Simulation summary

Cd3Tl2Te4 (space group P-3m1, no. 164), element: Tl by PBEsol, harmonic, at constant volume => PBEsol harmonic phonon heat capacity CV at 298 K 221.4 J/(mol K)
NiCaSi3 (space group I4mm, no. 107) by PBEsol, harmonic, at constant volume => PBEsol harmonic phonon heat capacity CV at 298 K 110.5 J/(mol K)
Ca3Y5As4 (space group R-3m), element: Ca by PBEsol, harmonic, at constant volume => PBEsol harmonic phonon heat capacity CV at 298 K 287 J/(mol K)
BiMgSrH (space group R-3m, no. 166), element: Sr by PBEsol, harmonic, at constant volume => PBEsol harmonic phonon heat capacity CV at 298 K 82.8 J/(mol K)
ZrRh2Be (space group Fm-3m), element: Be by PBEsol, harmonic, at constant volume => PBEsol harmonic phonon heat capacity CV at 298 K 91.2 J/(mol K)
WVLiO6 (space group R3, no. 146) by PBEsol, harmonic, at constant volume => PBEsol harmonic phonon heat capacity CV at 298 K 164.7 J/(mol K)
Ca3Cd2 (space group P4/mbm) by PBEsol, harmonic, at constant volume => PBEsol harmonic phonon heat capacity CV at 298 K 121.5 J/(mol K)
CuAgTl2S2 (space group Pccm, no. 49), element: Cu by PBEsol, harmonic, at constant volume => PBEsol harmonic phonon heat capacity CV at 298 K 145.2 J/(mol K)
SnIrHf (space group F-43m, no. 216) by PBEsol, harmonic, at constant volume => PBEsol harmonic phonon heat capacity CV at 298 K 72.6 J/(mol K)
KRh2B2 (space group I4/mmm), element: K by PBEsol, harmonic, at constant volume => PBEsol harmonic phonon heat capacity CV at 298 K 100.5 J/(mol K)
LaCaCsTe3 (space group Cmcm, no. 63), element: Cs by PBEsol, harmonic, at constant volume => PBEsol harmonic phonon heat capacity CV at 298 K 146.4 J/(mol K)
ZnCuPt2 (space group P4/mmm, no. 123), element: Zn by PBEsol, harmonic, at constant volume => PBEsol harmonic phonon heat capacity CV at 298 K 95.6 J/(mol K)
Hf2PdGe2 (space group I4/mmm), element: Ge by PBEsol, harmonic, at constant volume => PBEsol harmonic phonon heat capacity CV at 298 K 119.5 J/(mol K)
AlBa2SbO6 (space group Fm-3m, no. 225) by PBEsol, harmonic, at constant volume => PBEsol harmonic phonon heat capacity CV at 298 K 201 J/(mol K)
PdSr2C3 (space group P3m1, no. 156) by PBEsol, harmonic, at constant volume => PBEsol harmonic phonon heat capacity CV at 298 K 102.0 J/(mol K)
2H-PbI2 by PBEsol, harmonic, at constant volume => PBEsol harmonic phonon heat capacity CV at 298 K 74.1 J/(mol K) [observed: heat capacity 77.36 J/(mol K) (298 K)]